{"compound": "C4H7O2N", "space_group": "P21", "method": "r²SCAN+rVV10", "distance to the next valence band [eV]": 0.00}
{"compound": "C10H12Br6N4O", "space_group": "Fdd2", "method": "r²SCAN+rVV10", "distance to the next valence band [eV]": 0.00}